DFT results

When Tl$_2$Ag$_2$TiTe$_4$ (P4$_2$/mcm) is calculated with DFT-r2SCAN, the unit cell volume is 590.9 Å³ and the number of atoms in the cell is 18.
When Sr$_2$SeS$_2$ (C2/m) is calculated with DFT-r2SCAN, the unit cell volume is 273.2 Å³ and the number of atoms in the cell is 10.
When AlGaSe$_5$ (I-4) is calculated with MS0, the unit cell volume (14 atoms) is 360.9 Å³ and the volume per atom is 25.78 Å³.
When TiGe$_3$O$_8$ (C2/m) is calculated with rigid-ion Morse (force field), the unit cell volume (Z = 2) is 231.8 Å³.
When ZrNb$_2$N$_3$ (P-6m2) is calculated with DFT-r2SCAN, the unit cell volume is 132.8 Å³ and the number of formula units Z is 2.
When ε-FeSi (P213) is calculated with DFT-r2SCAN, the unit cell volume is 85.36 Å³ and the number of formula units Z is 4.
We ran DFT-PBE on YScIn$_2$N$_4$ (Cm) and found that its unit cell volume is 209.9 Å³ and its number of atoms in the cell is 16.
When ZrCl$_2$ (P2/m) is calculated with r²SCAN+D4, the unit cell volume is 378.6 Å³ and the number of atoms in the cell is 15.
We ran r²SCAN+rVV10 on C10H28N32O8 (P-1) and found that its unit cell volume (Z = 1) is 663.8 Å³.
We ran DFT-r2SCAN on FeCoGaSi (F-43m) and found that its unit cell volume is 176.2 Å³, its number of atoms in the cell is 16 and its volume per atom is 11.01 Å³.
When AlSiP$_3$ (Pnma) is calculated with DFT-PBE, the unit cell volume is 359.4 Å³ and the number of atoms in the cell is 20.
When rock-salt HfC (Fm-3m) is calculated with DFT-r2SCAN, the unit cell volume (Z = 4) is 99.92 Å³.
We ran CHGNet 0.3.0 (machine-learned potential) on CuVOTe (P4/nmm) and found that its unit cell volume is 133.5 Å³ and its number of atoms in the cell is 8.
When RbNaZnS$_2$ (C2/c) is calculated with r²SCAN+rVV10, the unit cell volume is 498.4 Å³ and the number of formula units Z is 4.
When Mg$_7$In$_2$ (P-31m) is calculated with SevenNet-0 (machine-learned potential), the unit cell volume is 210.5 Å³ and the number of formula units Z is 1.
We ran r²SCAN+U on the lanthanum neodymium iron oxide La3NdFe4O12 (Pm) and found that its unit cell volume is 243.0 Å³ and its number of formula units Z is 1.